DFT results

Calculations on Cd4S2SeTe in I-42m, #121 (at T = 300 K) with r²SCAN+rVV10 yield a frequency at which the normalised accumulated lattice thermal conductivity for 100 nm crystallites reaches 50% of 36 1/cm and a frequency at which the normalised accumulated lattice thermal conductivity for 100 nm crystallites reaches 90% of 96 1/cm.

Calculations on holmium oxide chloride in P4/nmm, #129 (at T = 600 K) with DFT (r2SCAN) yield a frequency at which the normalised accumulated lattice thermal conductivity for 100 nm crystallites reaches 50% of 115 1/cm and a frequency at which the normalised accumulated lattice thermal conductivity for 100 nm crystallites reaches 90% of 461 1/cm.

With DFT (r2SCAN), we obtain for O3SbSm3 in C2/m, #12 (at T = 300 K) a frequency at which the normalised accumulated lattice thermal conductivity for 100 nm crystallites reaches 50% of 60 1/cm and a frequency at which the normalised accumulated lattice thermal conductivity for 100 nm crystallites reaches 90% of 155 1/cm.

Calculations on GeRuS in Pmn21 (at 600 K) with DFT (r2SCAN) yield a frequency at which the normalised accumulated lattice thermal conductivity for 100 nm crystallites reaches 50% of 108 1/cm and a frequency at which the normalised accumulated lattice thermal conductivity for 100 nm crystallites reaches 90% of 200 1/cm.

With r²SCAN+U, we obtain for AcMn2O8Sr3 in Amm2, #38 (at T = 600 K) a frequency at which the normalised accumulated lattice thermal conductivity for 100 nm crystallites reaches 50% of 74 1/cm and a frequency at which the normalised accumulated lattice thermal conductivity for 100 nm crystallites reaches 90% of 459 1/cm.

With DFT (r2SCAN), we obtain for La2O5Re in I4/m, #87 (at T = 300 K) a frequency at which the normalised accumulated lattice thermal conductivity for 100 nm crystallites reaches 50% of 64 1/cm and a frequency at which the normalised accumulated lattice thermal conductivity for 100 nm crystallites reaches 90% of 292 1/cm.

With DFT (r2SCAN), we obtain for Al11NO15 in P1, #1 (at T = 300 K) a frequency at which the normalised accumulated lattice thermal conductivity for 100 nm crystallites reaches 50% of 151 1/cm and a frequency at which the normalised accumulated lattice thermal conductivity for 100 nm crystallites reaches 90% of 319 1/cm.

Calculations on InMoO4 in C2/c, #15 (at T = 600 K) with r²SCAN+U yield a frequency at which the normalised accumulated lattice thermal conductivity for 100 nm crystallites reaches 50% of 88 1/cm and a frequency at which the normalised accumulated lattice thermal conductivity for 100 nm crystallites reaches 90% of 444 1/cm.

With r²SCAN+U, we obtain for Ca6Ni5O15 in P2_1, #4 (at T = 600 K) a frequency at which the normalised accumulated lattice thermal conductivity for 100 nm crystallites reaches 50% of 64 1/cm and a frequency at which the normalised accumulated lattice thermal conductivity for 100 nm crystallites reaches 90% of 178 1/cm.

With r²SCAN+U, we obtain for olivine CoMgO4Si (at T = 300 K) a frequency at which the normalised accumulated lattice thermal conductivity for 100 nm crystallites reaches 50% of 106 1/cm and a frequency at which the normalised accumulated lattice thermal conductivity for 100 nm crystallites reaches 90% of 280 1/cm.

With DFT (r2SCAN), we obtain for 6H-perovskite Ba3O9Ru2Zn (at T = 300 K) a frequency at which the normalised accumulated lattice thermal conductivity for 100 nm crystallites reaches 50% of 63 1/cm and a frequency at which the normalised accumulated lattice thermal conductivity for 100 nm crystallites reaches 90% of 267 1/cm.

With r²SCAN+U, we obtain for F6MnNiZn in P-31c, #163 (at T = 300 K) a frequency at which the normalised accumulated lattice thermal conductivity for 100 nm crystallites reaches 50% of 76 1/cm and a frequency at which the normalised accumulated lattice thermal conductivity for 100 nm crystallites reaches 90% of 186 1/cm.

Calculations on Au2SeS in Cm (at 300 K) with r²SCAN+rVV10 yield a frequency at which the normalised accumulated lattice thermal conductivity for 100 nm crystallites reaches 50% of 51 1/cm and a frequency at which the normalised accumulated lattice thermal conductivity for 100 nm crystallites reaches 90% of 103 1/cm.

With r²SCAN+U, we obtain for marinite lithium manganese sulfate (at T = 300 K) a frequency at which the normalised accumulated lattice thermal conductivity for 100 nm crystallites reaches 50% of 63 1/cm and a frequency at which the normalised accumulated lattice thermal conductivity for 100 nm crystallites reaches 90% of 168 1/cm.

Calculations on CeNa2S3 in C2/m, #12 (at T = 300 K) with DFT (r2SCAN) yield a frequency at which the normalised accumulated lattice thermal conductivity for 100 nm crystallites reaches 50% of 58 1/cm and a frequency at which the normalised accumulated lattice thermal conductivity for 100 nm crystallites reaches 90% of 146 1/cm.

With r²SCAN+U, we obtain for sarcopside iron(II) orthophosphate in P2_1/c, #14 (at T = 300 K) a frequency at which the normalised accumulated lattice thermal conductivity for 100 nm crystallites reaches 50% of 76 1/cm and a frequency at which the normalised accumulated lattice thermal conductivity for 100 nm crystallites reaches 90% of 189 1/cm.

With r²SCAN+rVV10, we obtain for CaSe3Sr2 in Immm, #71 (at T = 300 K) a frequency at which the normalised accumulated lattice thermal conductivity for 100 nm crystallites reaches 50% of 82 1/cm and a frequency at which the normalised accumulated lattice thermal conductivity for 100 nm crystallites reaches 90% of 130 1/cm.

Calculations on Li2GaAlSe4 in I-4 (at 300 K) with DFT (r2SCAN) yield a frequency at which the normalised accumulated lattice thermal conductivity for 100 nm crystallites reaches 50% of 53 1/cm and a frequency at which the normalised accumulated lattice thermal conductivity for 100 nm crystallites reaches 90% of 109 1/cm.

With r²SCAN+rVV10, we obtain for Ba2Bi2Mg in Cmc2_1, #36 (at T = 300 K) a frequency at which the normalised accumulated lattice thermal conductivity for 100 nm crystallites reaches 50% of 35 1/cm and a frequency at which the normalised accumulated lattice thermal conductivity for 100 nm crystallites reaches 90% of 72 1/cm.

Calculations on At2CLu2 in P-3m1, #164 (at T = 600 K) with r²SCAN+rVV10 yield a frequency at which the normalised accumulated lattice thermal conductivity for 100 nm crystallites reaches 50% of 50 1/cm and a frequency at which the normalised accumulated lattice thermal conductivity for 100 nm crystallites reaches 90% of 111 1/cm.

Calculations on Fe4NiO8Zn in R3m, #160 (at T = 600 K) with r²SCAN+U yield a frequency at which the normalised accumulated lattice thermal conductivity for 100 nm crystallites reaches 50% of 87 1/cm and a frequency at which the normalised accumulated lattice thermal conductivity for 100 nm crystallites reaches 90% of 238 1/cm.

With DFT (r2SCAN), we obtain for AlCa3P3 in Pnma, #62 (at T = 300 K) a frequency at which the normalised accumulated lattice thermal conductivity for 100 nm crystallites reaches 50% of 91 1/cm and a frequency at which the normalised accumulated lattice thermal conductivity for 100 nm crystallites reaches 90% of 209 1/cm.

Calculations on Ca4MgSe5 in R-3m, #166 (at T = 600 K) with r²SCAN+rVV10 yield a frequency at which the normalised accumulated lattice thermal conductivity for 100 nm crystallites reaches 50% of 93 1/cm and a frequency at which the normalised accumulated lattice thermal conductivity for 100 nm crystallites reaches 90% of 143 1/cm.

Calculations on aluminium iodate in P6_3, #173 (at T = 600 K) with DFT (r2SCAN) yield a frequency at which the normalised accumulated lattice thermal conductivity for 100 nm crystallites reaches 50% of 43 1/cm and a frequency at which the normalised accumulated lattice thermal conductivity for 100 nm crystallites reaches 90% of 134 1/cm.

With r²SCAN+U, we obtain for Ag2FeO8RbV2 in P-3, #147 (at T = 300 K) a frequency at which the normalised accumulated lattice thermal conductivity for 100 nm crystallites reaches 50% of 45 1/cm and a frequency at which the normalised accumulated lattice thermal conductivity for 100 nm crystallites reaches 90% of 248 1/cm.

Calculations on BaLi2MgO8P2 in P-3, #147 (at T = 300 K) with DFT (r2SCAN) yield a frequency at which the normalised accumulated lattice thermal conductivity for 100 nm crystallites reaches 50% of 69 1/cm and a frequency at which the normalised accumulated lattice thermal conductivity for 100 nm crystallites reaches 90% of 282 1/cm.

With r²SCAN+rVV10, we obtain for S3TeZr2 in C2/m, #12 (at T = 600 K) a frequency at which the normalised accumulated lattice thermal conductivity for 100 nm crystallites reaches 50% of 49 1/cm and a frequency at which the normalised accumulated lattice thermal conductivity for 100 nm crystallites reaches 90% of 125 1/cm.

Calculations on Ca2Ge3O8 in C2/m (at 600 K) with DFT (r2SCAN) yield a frequency at which the normalised accumulated lattice thermal conductivity for 100 nm crystallites reaches 50% of 88 1/cm and a frequency at which the normalised accumulated lattice thermal conductivity for 100 nm crystallites reaches 90% of 327 1/cm.

Calculations on Rb4SnO4 in P-1 (at 300 K) with DFT (r2SCAN) yield a frequency at which the normalised accumulated lattice thermal conductivity for 100 nm crystallites reaches 50% of 33 1/cm and a frequency at which the normalised accumulated lattice thermal conductivity for 100 nm crystallites reaches 90% of 129 1/cm.

Calculations on BaNi2S4 in P21/m (at 600 K) with DFT (r2SCAN) yield a frequency at which the normalised accumulated lattice thermal conductivity for 100 nm crystallites reaches 50% of 57 1/cm and a frequency at which the normalised accumulated lattice thermal conductivity for 100 nm crystallites reaches 90% of 203 1/cm.

Calculations on Rb2TiSi3O9 in P63/m (at 600 K) with DFT (r2SCAN) yield a frequency at which the normalised accumulated lattice thermal conductivity for 100 nm crystallites reaches 50% of 107 1/cm and a frequency at which the normalised accumulated lattice thermal conductivity for 100 nm crystallites reaches 90% of 475 1/cm.

Calculations on AgKNpS3 in Cmcm, #63 (at T = 300 K) with DFT (r2SCAN) yield a frequency at which the normalised accumulated lattice thermal conductivity for 100 nm crystallites reaches 50% of 45 1/cm and a frequency at which the normalised accumulated lattice thermal conductivity for 100 nm crystallites reaches 90% of 103 1/cm.